DFT results

CsRbSnBrI$_5$ [Imm2] by PBEsol → unit-cell volume 743.2 Å³, number of atoms in the cell 18, volume per atom 41.29 Å³
Na$_2$MnSb$_2$S$_6$ [C2/m] by r2SCAN → cell volume V (Z = 2) 501.8 Å³, volume per atom 22.81 Å³
Hg$_2$Zn$_2$S$_3$Se [Cm] by MACE-MPA-0 (machine-learned potential) → unit cell volume 389.8 Å³, number of atoms in the cell 16, volume per atom 24.36 Å³
BaCaZrTiO6 [F-43m] by rigid-ion Morse (force field) → unit cell volume 528.2 Å³, number of atoms in the cell 40
Ga$_2$Si$_9$O$_{20}$ [I-4] by r2SCAN → unit cell volume 954.2 Å³, number of formula units Z 2
Pb$_3$HfTi$_2$O$_9$ [Cmmm] by MACE-MPA-0 (machine-learned potential) → unit cell volume 397.3 Å³, number of atoms in the cell 30, volume per atom 13.24 Å³
Y$_4$Mg$_3$Zn [P4/mmm] by r2SCAN → unit-cell volume (8 atoms) 211.1 Å³
Hf$_2$ZrW$_3$N$_6$ [P3] by r2SCAN → unit cell volume 139.3 Å³, number of formula units Z 1
YHf$_2$Co$_9$ [R-3m] by r2SCAN → unit-cell volume (hexagonal axes, 36 atoms) 487.1 Å³
SnGe$_5$Si$_2$ [R3m] by PET-MAD-S 1.6 (machine-learned potential) → cell volume (hexagonal axes) 568.1 Å³, number of atoms in the cell 24
NdFeSi$_3$ [Fmm2] by PBEsol → cell volume 314.9 Å³, number of atoms in the cell 20, volume per atom 15.75 Å³
Sc5Bi [Cmmm] by PBEsol → volume of the unit cell 279.0 Å³, number of atoms in the cell 12
Ge$_2$CSn$_3$Si$_2$ [Cm] by r2SCAN → unit cell volume (16 atoms) 362.3 Å³
InAl$_4$P$_4$N [R3m] by r2SCAN → unit cell volume (hexagonal axes) 580.7 Å³, number of atoms in the cell 30
SbGa$_2$PAs$_2$ [Cm] by PBEsol → volume of the conventional unit cell 285.7 Å³, number of formula units Z 2
LaAgO$_2$ [R-3m] by optB88-vdW → unit cell volume (hexagonal axes, 12 atoms) 238.6 Å³